tetragonal In₂Pd₄Ca in I4/mcm, tetragonal
functional: r2SCAN
unit cell volume (Z = 4): 550.4 Å³

cubic TlI (thallium iodide) in Fm3̄m, cubic
functional: revPBE
unit-cell volume (8 atoms): 395.1 Å³

D022 tantalum trialuminide
functional: PET-OMat-S (machine-learned potential)
volume of the unit cell (Z = 2): 128.0 Å³

monoclinic Cd₄Se₃Te in Cm, monoclinic
functional: PET-MAD-S 1.6 (machine-learned potential)
unit cell volume (16 atoms): 486.6 Å³
volume per atom: 30.41 Å³

monoclinic InSb₃Se₆ in P2₁/m, monoclinic
functional: r2SCAN+rVV10
unit-cell volume (Z = 2): 551.2 Å³
volume per atom: 27.56 Å³

tetragonal Cu₄La₃P₄O₂ in I4/mmm, tetragonal
functional: r2SCAN
unit cell volume: 439.4 Å³
number of atoms in the cell: 26

MgTa2N4 in Fd-3m
functional: r2SCAN
unit cell volume: 678.7 Å³
number of formula units Z: 8

cubic MoV₄Ti in F4̄3m, cubic
functional: vdW-DF2
volume of the unit cell (Z = 4): 366.0 Å³
volume per atom: 15.25 Å³